First-principles data

| compound | space group | system | functional | result |
|---|---|---|---|---|
| orthorhombic MgSiN₂ (100)/tetragonal SnO₂ (100) heterointerface | - | - | r2SCAN+rVV10 with HSE06 band edges | VBO (MgSiN₂ relative to SnO₂) 1.20 eV; CBO (MgSiN₂ relative to SnO₂) 3.93 eV |
| ScLa₄Sb₅ | I4/mmm, #139 | - | r2SCAN+rVV10 | electronic density of states at the Fermi level N(EF) 0.10 per eV per atom |
| Ir₆Pa₂B | Fm3̄m, #225 | - | r²SCAN | wavelength of the reflectance dip 430 nm; reflectance R(λ_dip) 47 % |
| Cr₂CoAg₂S₆ | C2/m, #12 | temp. 600 K | r²SCAN | median free path ℓ of the phonons that carry heat 10 nm; median velocity of the phonons responsible for heat conduction 2.7 km/s; median τ of heat-carrying phonons 3.2 ps |